Computed values

When Li$_{2}$TiSe$_{3}$ (#12) is calculated with r²SCAN+rVV10, the V/N is 18.8 Å^3/atom.